{"formula": "MnRuIr₄", "sg": "P2/m, no. 10", "xc": "PBEsol+DMFT", "electronic specific-heat coefficient γ [mJ/(mol K²)]": 30.840}
{"formula": "NbPt₂", "sg": "I4/mmm, no. 139", "xc": "PBEsol+DMFT", "electronic specific-heat coefficient γ [mJ/(mol K²)]": 3.828}
{"formula": "Rb₃CdF₆", "sg": "P2₁/c, no. 14", "xc": "r2SCAN", "energy above hull (E_hull) [meV atom⁻¹]": 28, "cohesive energy (E_coh) [eV atom⁻¹]": 3.38, "density of states at the Fermi energy [per eV per atom]": 0.83, "bare Sommerfeld coefficient [mJ/(mol K²)]": 19.6, "volumetric mass density [g/cm3]": 3.99}
{"formula": "Ba₅Ir₂O₁₀", "sg": "C222₁, no. 20", "xc": "r2SCAN", "S_vib at 50 K [J/(mol K)]": 65, "S_vib at 100 K [J/(mol K)]": 173, "S_vib at 200 K [J/(mol K)]": 354, "S_vib at 298 K [J/(mol K)]": 486, "S_vib at 600 K [J/(mol K)]": 756, "S_vib at 1000 K [J/(mol K)]": 967}
{"formula": "TlRhPaS₃", "sg": "Cmcm, no. 63", "xc": "r2SCAN", "energy above hull (E_hull) [meV atom⁻¹]": 0.0, "cohesive energy (E_coh) [eV atom⁻¹]": 5.01, "density of states at the Fermi energy [per eV per atom]": 0.16, "bare Sommerfeld coefficient [mJ/(mol K²)]": 2.22, "volumetric mass density [g/cm3]": 7.58, "formation energy with SOC [eV atom⁻¹]": -1.199}
{"formula": "TiNbCAs", "sg": "P6̄m2, no. 187", "xc": "PBEsol+DMFT", "electronic specific-heat coefficient γ [mJ/(mol K²)]": 2.364}
{"formula": "Nb3Mo", "sg": "Fm-3m", "case": "spin-orbit: if heavy", "xc": "r²SCAN with the coupling to phonons", "Sommerfeld coefficient γ (r2SCAN, SOC-corrected where applicable) [mJ/(mol K²)]": 18.23, "lab value": "Nb0.75Mo0.25 (alloy, bcc, Im-3m): Sommerfeld coefficient 4.52 mJ/(mol K²)"}
{"formula": "ZrFe₂B₄", "sg": "Immm, no. 71", "xc": "PBEsol+DMFT", "electronic specific-heat coefficient γ [mJ/(mol K²)]": 31.745}
{"formula": "Pd₆AgAl₂", "sg": "Fmmm, no. 69", "xc": "PBEsol+DMFT", "electronic specific-heat coefficient γ [mJ/(mol K²)]": 6.147}
{"formula": "Ga₂Al₂GeO₈", "sg": "C2/m, no. 12", "xc": "r2SCAN", "S_vib at 50 K [J/(mol K)]": 5, "S_vib at 100 K [J/(mol K)]": 30, "S_vib at 200 K [J/(mol K)]": 105, "S_vib at 298 K [J/(mol K)]": 182, "S_vib at 600 K [J/(mol K)]": 364, "S_vib at 1000 K [J/(mol K)]": 517}
{"formula": "LaAuBi2", "sg": "P4/nmm", "xc": "r²SCAN+rVV10", "energy above hull (E_hull) [meV atom⁻¹]": 54, "cohesive energy (E_coh) [eV atom⁻¹]": 4.02, "density of states at the Fermi energy [per eV per atom]": 0.37, "bare Sommerfeld coefficient [mJ/(mol K²)]": 3.52, "volumetric mass density [g/cm3]": 11.32, "formation energy with SOC [eV atom⁻¹]": -0.721}
{"formula": "Gd3GaO", "sg": "Pm-3m", "xc": "r²SCAN, harmonic", "ω_upper/ω_lower of the lowest phonon gap (r2SCAN, 1 if none)": 2, "r2SCAN zero-point vibrational energy [meV atom⁻¹]": 29.2, "phonon entropy at 298 K calculated with r2SCAN [J/(mol K)]": 195.5}